Simulation summary

Within HSE06 + spin-orbit coupling, conduction electrons in AsAuTe (space group Pca21, no. 29) is found to have a highest power factor normalised by the relaxation time at room temperature of 10 ×10¹⁰ W/(m K² s), a highest power factor normalised by the relaxation time at 600 K of 33 ×10¹⁰ W/(m K² s) and a highest power factor normalised by the relaxation time at 900 K of 58 ×10¹⁰ W/(m K² s).

Within r²SCAN + spin-orbit coupling, holes in C6H4BrCu2N5 (space group Cc) (remark: The undoped crystal's own electrons and holes change the coefficient by 10 μV/K or more up to 10¹⁸ per cm³ at 900 K, and the second set's often at heavier doping and lower temperature too. Those values hang on the gap, and on giving electrons and holes the same relaxation time. r2SCAN usually makes a gap too narrow) is found to have a highest power factor normalised by the relaxation time at room temperature of 5.2 ×10¹⁰ W/(m K² s), a highest power factor normalised by the relaxation time at 600 K of 5.8 ×10¹⁰ W/(m K² s) and a highest power factor normalised by the relaxation time at 900 K of 6.8 ×10¹⁰ W/(m K² s).

Within r²SCAN + spin-orbit coupling, holes in CuInHfS4 (space group Imma) (remark: The undoped crystal's own electrons and holes change the coefficient by 10 μV/K or more up to 10¹⁸ per cm³ at 600 K and up to 10¹⁹ at 900 K, and the second set's often at heavier doping and lower temperature too. Those values, of which some even have their sign reversed, hang on the gap, and on giving electrons and holes the same relaxation time. r2SCAN usually makes a gap too narrow. HSE06 gives these bands a gap of 1.29 eV) is found to have a highest power factor normalised by the relaxation time at room temperature of 20 ×10¹⁰ W/(m K² s), a highest power factor normalised by the relaxation time at 600 K of 40 ×10¹⁰ W/(m K² s) and a highest power factor normalised by the relaxation time at 900 K of 49 ×10¹⁰ W/(m K² s).

Within HSE06 + spin-orbit coupling, holes in CaB2S4 (space group Cccm) is found to have a highest power factor normalised by the relaxation time at room temperature of 14 ×10¹⁰ W/(m K² s), a highest power factor normalised by the relaxation time at 600 K of 35 ×10¹⁰ W/(m K² s) and a highest power factor normalised by the relaxation time at 900 K of 56 ×10¹⁰ W/(m K² s).

Within HSE06 + spin-orbit coupling, mobile holes (h⁺) in In4S3 (space group Pnnm, no. 58) is found to have a highest power factor normalised by the relaxation time at room temperature of 5.7 ×10¹⁰ W/(m K² s), a highest power factor normalised by the relaxation time at 600 K of 16 ×10¹⁰ W/(m K² s) and a highest power factor normalised by the relaxation time at 900 K of 22 ×10¹⁰ W/(m K² s).

Within HSE06 + spin-orbit coupling, conduction electrons in monoclinic Ga2S3 is found to have a (S²σ/τ)_max at room temperature subject to abs(S) ≥ 100 μV/K of 2.1 ×10¹⁰ W/(m K² s) and a (S²σ/τ)_max at T = 600 K subject to abs(S) ≥ 100 μV/K of 17 ×10¹⁰ W/(m K² s).

Within HSE06 + spin-orbit coupling, conduction electrons in monoclinic GeP is found to have a highest power factor normalised by the relaxation time at room temperature of 17 ×10¹⁰ W/(m K² s), a highest power factor normalised by the relaxation time at 600 K of 56 ×10¹⁰ W/(m K² s) and a highest power factor normalised by the relaxation time at 900 K of 100 ×10¹⁰ W/(m K² s).

Within HSE06 + spin-orbit coupling, conduction electrons in Ba2CaO6W (space group Fm-3m, no. 225) is found to have a highest power factor normalised by the relaxation time at room temperature of 16 ×10¹⁰ W/(m K² s), a highest power factor normalised by the relaxation time at 600 K of 45 ×10¹⁰ W/(m K² s) and a highest power factor normalised by the relaxation time at 900 K of 66 ×10¹⁰ W/(m K² s).

Conduction electrons in GeRb2S3 (space group C2/m, no. 12) was studied in HSE06 + spin-orbit coupling, where its highest power factor normalised by the relaxation time at room temperature equals 4.9 ×10¹⁰ W/(m K² s), its highest power factor normalised by the relaxation time at 600 K equals 12 ×10¹⁰ W/(m K² s) and its highest power factor normalised by the relaxation time at 900 K equals 16 ×10¹⁰ W/(m K² s).

Holes in Rb2PtC2 (space group P-3m1) was studied in r²SCAN + spin-orbit coupling (remark: The undoped crystal's own electrons and holes change the coefficient by 10 μV/K or more up to 10¹⁹ per cm³ at 900 K, and the second set's often at heavier doping and lower temperature too. Those values hang on the gap, and on giving electrons and holes the same relaxation time. r2SCAN usually makes a gap too narrow. HSE06 gives these bands a gap of 1.49 eV), where its highest power factor normalised by the relaxation time at room temperature equals 67 ×10¹⁰ W/(m K² s), its highest power factor normalised by the relaxation time at 600 K equals 90 ×10¹⁰ W/(m K² s) and its highest power factor normalised by the relaxation time at 900 K equals 110 ×10¹⁰ W/(m K² s).

Within HSE06 + spin-orbit coupling, holes in Zn2SnSiP4 (space group I-4) is found to have a (S²σ/τ)_max at room temperature subject to abs(S) ≥ 100 μV/K of 17 ×10¹⁰ W/(m K² s).

Within r²SCAN + spin-orbit coupling, mobile holes (h⁺) in 6-MnP4 (remark: The undoped crystal's own electrons and holes change the coefficient by 10 μV/K or more up to 10¹⁸ per cm³ at 600 K and up to 10¹⁹ at 900 K, and the second set's often at heavier doping and lower temperature too. Those values hang on the gap, and on giving electrons and holes the same relaxation time. r2SCAN usually makes a gap too narrow) is found to have a (S²σ/τ)_max at room temperature subject to abs(S) ≥ 100 μV/K of 5.9 ×10¹⁰ W/(m K² s).

Conduction electrons in La2O7Ti2 (space group Cmc21, no. 36) was studied in r²SCAN + spin-orbit coupling, where its (S²σ/τ)_max at room temperature subject to abs(S) ≥ 100 μV/K equals 7.1 ×10¹⁰ W/(m K² s).

Mobile holes (h⁺) in NiAs-type BaO (space group P63/mmc, no. 194) was studied in HSE06 + spin-orbit coupling, where its highest power factor normalised by the relaxation time at room temperature equals 40 ×10¹⁰ W/(m K² s), its highest power factor normalised by the relaxation time at 600 K equals 91 ×10¹⁰ W/(m K² s) and its highest power factor normalised by the relaxation time at 900 K equals 120 ×10¹⁰ W/(m K² s).

Mobile holes (h⁺) in NbNdO4 (space group C2/c, no. 15) was studied in r²SCAN + spin-orbit coupling, where its highest power factor normalised by the relaxation time at room temperature equals 14 ×10¹⁰ W/(m K² s), its highest power factor normalised by the relaxation time at 600 K equals 26 ×10¹⁰ W/(m K² s) and its highest power factor normalised by the relaxation time at 900 K equals 32 ×10¹⁰ W/(m K² s).

Conduction electrons in As2Te5 (space group C2/m, no. 12) was studied in HSE06 + spin-orbit coupling, where its (S²σ/τ)_max at T = 600 K subject to abs(S) ≥ 100 μV/K equals 18 ×10¹⁰ W/(m K² s) and its (S²σ/τ)_max at T = 900 K subject to abs(S) ≥ 100 μV/K equals 35 ×10¹⁰ W/(m K² s).

Within HSE06 + spin-orbit coupling, electrons in Sr2CrO5 (space group C2/m) (remark: The electrons are so heavy that they may hop rather than move in bands, which the calculation assumes) is found to have a highest power factor normalised by the relaxation time at room temperature of 9.7 ×10¹⁰ W/(m K² s), a highest power factor normalised by the relaxation time at 600 K of 10 ×10¹⁰ W/(m K² s) and a highest power factor normalised by the relaxation time at 900 K of 9.3 ×10¹⁰ W/(m K² s).

Within r²SCAN + spin-orbit coupling, mobile holes (h⁺) in BaGaNbO5 (space group C2/c, no. 15) is found to have a highest power factor normalised by the relaxation time at room temperature of 12 ×10¹⁰ W/(m K² s), a highest power factor normalised by the relaxation time at 600 K of 18 ×10¹⁰ W/(m K² s) and a highest power factor normalised by the relaxation time at 900 K of 22 ×10¹⁰ W/(m K² s).

Mobile holes (h⁺) in AsBiSe2Te (space group R3m, no. 160) was studied in r²SCAN + spin-orbit coupling (remark: The undoped crystal's own electrons and holes change the coefficient by 10 μV/K or more up to 10¹⁸ per cm³ at 300 K, up to 10¹⁹ at 600 K and up to 10²⁰ at 900 K, and the second set's often at heavier doping and lower temperature too. Those values, of which some even have their sign reversed, hang on the gap, and on giving electrons and holes the same relaxation time. r2SCAN usually makes a gap too narrow. HSE06 gives these bands a gap of 0.24 eV), where its highest power factor normalised by the relaxation time at room temperature equals 18 ×10¹⁰ W/(m K² s), its highest power factor normalised by the relaxation time at 600 K equals 43 ×10¹⁰ W/(m K² s) and its highest power factor normalised by the relaxation time at 900 K equals 73 ×10¹⁰ W/(m K² s).

Within r²SCAN + spin-orbit coupling, conduction electrons in F6GaNb (space group R-3, no. 148) (remark: The electrons are so heavy that they may hop rather than move in bands, which the calculation assumes) is found to have a highest power factor normalised by the relaxation time at room temperature of 11 ×10¹⁰ W/(m K² s), a highest power factor normalised by the relaxation time at 600 K of 9.3 ×10¹⁰ W/(m K² s) and a highest power factor normalised by the relaxation time at 900 K of 7.1 ×10¹⁰ W/(m K² s).

Conduction electrons in Ag3S8TeY3 (space group R-3m, no. 166) was studied in HSE06 + spin-orbit coupling, where its highest power factor normalised by the relaxation time at room temperature equals 11 ×10¹⁰ W/(m K² s), its highest power factor normalised by the relaxation time at 600 K equals 26 ×10¹⁰ W/(m K² s) and its highest power factor normalised by the relaxation time at 900 K equals 33 ×10¹⁰ W/(m K² s).

Mobile holes (h⁺) in AlAs2In (space group R3m, no. 160) was studied in r²SCAN + spin-orbit coupling, where its highest power factor normalised by the relaxation time at room temperature equals 6.2 ×10¹⁰ W/(m K² s), its highest power factor normalised by the relaxation time at 600 K equals 21 ×10¹⁰ W/(m K² s) and its highest power factor normalised by the relaxation time at 900 K equals 42 ×10¹⁰ W/(m K² s).

Within r²SCAN + spin-orbit coupling, conduction electrons in arsenopyrite-type RhSb2 (remark: The undoped crystal's own electrons and holes change the coefficient by 10 μV/K or more up to 10¹⁹ per cm³ at 300 K, up to 10²⁰ at 600 K and up to 10²⁰ at 900 K, and the second set's often at heavier doping and lower temperature too. Those values hang on the gap, and on giving electrons and holes the same relaxation time. HSE06 gives these bands a gap of 0.14 eV) is found to have a highest power factor normalised by the relaxation time at room temperature of 30 ×10¹⁰ W/(m K² s), a highest power factor normalised by the relaxation time at 600 K of 74 ×10¹⁰ W/(m K² s) and a highest power factor normalised by the relaxation time at 900 K of 100 ×10¹⁰ W/(m K² s).

Mobile holes (h⁺) in H6K2LiN3 (space group P42/m, no. 84) was studied in HSE06 + spin-orbit coupling (remark: The holes are so heavy that they may hop rather than move in bands, which the calculation assumes), where its highest power factor normalised by the relaxation time at room temperature equals 4.6 ×10¹⁰ W/(m K² s), its highest power factor normalised by the relaxation time at 600 K equals 6.0 ×10¹⁰ W/(m K² s) and its highest power factor normalised by the relaxation time at 900 K equals 6.0 ×10¹⁰ W/(m K² s).

Mobile holes (h⁺) in In2Pt3 (space group P63/mmc, no. 194) was studied in r²SCAN + spin-orbit coupling (remark: The undoped crystal's own electrons and holes change the coefficient by 10 μV/K or more up to 10²¹ per cm³ at 300 K, up to 10²¹ at 600 K and up to 10²¹ at 900 K, and the second set's often at heavier doping and lower temperature too. Those values, of which some even have their sign reversed, hang on the overlap, and on giving electrons and holes the same relaxation time), where its highest power factor normalised by the relaxation time at room temperature equals 3.2 ×10¹⁰ W/(m K² s), its highest power factor normalised by the relaxation time at 600 K equals 3.9 ×10¹⁰ W/(m K² s) and its highest power factor normalised by the relaxation time at 900 K equals 0.92 ×10¹⁰ W/(m K² s).

Within HSE06 + spin-orbit coupling, conduction electrons in tetragonal CaCl2 is found to have a highest power factor normalised by the relaxation time at room temperature of 6.6 ×10¹⁰ W/(m K² s), a highest power factor normalised by the relaxation time at 600 K of 24 ×10¹⁰ W/(m K² s) and a highest power factor normalised by the relaxation time at 900 K of 50 ×10¹⁰ W/(m K² s).

Conduction electrons in CdMg3Te4 (space group P-43m, no. 215) was studied in HSE06 + spin-orbit coupling, where its (S²σ/τ)_max at room temperature subject to abs(S) ≥ 100 μV/K equals 1.7 ×10¹⁰ W/(m K² s), its (S²σ/τ)_max at T = 600 K subject to abs(S) ≥ 100 μV/K equals 5.2 ×10¹⁰ W/(m K² s) and its (S²σ/τ)_max at T = 900 K subject to abs(S) ≥ 100 μV/K equals 14 ×10¹⁰ W/(m K² s).

Conduction electrons in cristobalite-like GeSe2 (space group I-42d, no. 122) was studied in r²SCAN + spin-orbit coupling, where its highest power factor normalised by the relaxation time at room temperature equals 6.6 ×10¹⁰ W/(m K² s), its highest power factor normalised by the relaxation time at 600 K equals 20 ×10¹⁰ W/(m K² s) and its highest power factor normalised by the relaxation time at 900 K equals 40 ×10¹⁰ W/(m K² s).

Conduction electrons in Sc2Se3 (space group C2/m, no. 12) was studied in HSE06 + spin-orbit coupling, where its highest power factor normalised by the relaxation time at room temperature equals 11 ×10¹⁰ W/(m K² s), its highest power factor normalised by the relaxation time at 600 K equals 30 ×10¹⁰ W/(m K² s) and its highest power factor normalised by the relaxation time at 900 K equals 48 ×10¹⁰ W/(m K² s).

Within HSE06 + spin-orbit coupling, electrons in In4SeS5 (space group Pmmn) is found to have a highest power factor normalised by the relaxation time at room temperature of 1.5 ×10¹⁰ W/(m K² s), a highest power factor normalised by the relaxation time at 600 K of 4.2 ×10¹⁰ W/(m K² s) and a highest power factor normalised by the relaxation time at 900 K of 7.4 ×10¹⁰ W/(m K² s).

Within r²SCAN + spin-orbit coupling, conduction electrons in AgAlS4Si (space group I-4, no. 82) is found to have a (S²σ/τ)_max at room temperature subject to abs(S) ≥ 100 μV/K of 14 ×10¹⁰ W/(m K² s).

Within HSE06 + spin-orbit coupling, mobile holes (h⁺) in AgBa4O12Sb3 (space group Im-3m, no. 229) is found to have a highest power factor normalised by the relaxation time at room temperature of 8.7 ×10¹⁰ W/(m K² s), a highest power factor normalised by the relaxation time at 600 K of 24 ×10¹⁰ W/(m K² s) and a highest power factor normalised by the relaxation time at 900 K of 32 ×10¹⁰ W/(m K² s).